{"compound": "Li2YLuSeS3", "space_group": "Pm", "method": "DFT (PBEsol)", "cell volume V (Z = 1) [Å³]": 158.5}